Simulation summary

Yb on Y's site in amorphous Y2O3 was studied in HSE06 hybrid DFT (remark: this method missed its lab check; a learned potential made the glass; only 3 of 6 sites gave a value), where its 1σ site-to-site variation in the vertical trap level above EV, charge state change +1 to 0 equals 0.20 eV. Electrons trapped by the film itself in amorphous Ta2O5 was studied in HSE06 hybrid DFT (remark: this method missed its lab check; a learned potential made the glass), where its 1σ site-to-site variation in the vertical trap level above EV, charge state change -1 to 0 equals 0.34 eV and its 1σ site-to-site variation in the vertical trap level above EV, charge state change -2 to -1 equals 0.47 eV. N_i in a-Al0.4O0.6 was studied in HSE06 hybrid DFT (remark: this method missed its lab check; a learned potential made the glass), where its 1σ site-to-site variation in the vertical trap level above EV, charge state change +1 to 0 equals 0.52 eV, its 1σ site-to-site variation in the vertical trap level above EV, charge state change 0 to -1 equals 0.31 eV, its 1σ site-to-site variation in the vertical trap level above EV, charge state change -1 to 0 equals 0.80 eV and its 1σ site-to-site variation in the vertical trap level above EV, charge state change -3 to -2 equals 0.68 eV. Within HSE06 hybrid DFT, As_W in a-W0.25O0.75 (remark: this method missed its lab check; a learned potential made the glass; only 3 of 6 sites gave a value) is found to have a 1σ site-to-site variation in the vertical trap level above EV, charge state change -2 to -3 of 0.46 eV. Within HSE06 hybrid DFT, Br_O in a-Zr0.3333O0.6667 (remark: this method missed its lab check; a learned potential made the glass; only 2 of 6 sites gave a value) is found to have a 1σ site-to-site variation in the vertical trap level above EV, charge state change -1 to 0 of 0.78 eV. Within HSE06 hybrid DFT, H_i in a-La0.1818Hf0.1818O0.6364 (remark: this method missed its lab check; a learned potential made the glass; only 3 of 6 sites gave a value) is found to have a 1σ site-to-site variation in the vertical trap level above EV, charge state change 0 to +1 of 0.17 eV. Within HSE06 hybrid DFT, Cd on Ga's site in amorphous Ga2O3 (remark: this method missed its lab check; a learned potential made the glass) is found to have a 1σ site-to-site variation in the vertical trap level above EV, charge state change 0 to -1 of 0.24 eV and a 1σ site-to-site variation in the vertical trap level above EV, charge state change -1 to 0 of 0.20 eV. Within HSE06 hybrid DFT, Rh_Si in a-N0.5714Si0.4286 (remark: this method missed its lab check in oxides; a learned potential made the glass) is found to have a 1σ site-to-site variation in the vertical trap level above EV, charge state change +1 to 0 of 0.42 eV, a 1σ site-to-site variation in the vertical trap level above EV, charge state change 0 to +1 of 0.28 eV, a 1σ site-to-site variation in the vertical trap level above EV, charge state change 0 to -1 of 0.47 eV, a 1σ site-to-site variation in the vertical trap level above EV, charge state change -1 to 0 of 0.36 eV, a 1σ site-to-site variation in the vertical trap level above EV, charge state change -1 to -2 of 0.39 eV and a 1σ site-to-site variation in the vertical trap level above EV, charge state change -2 to -1 of 0.71 eV.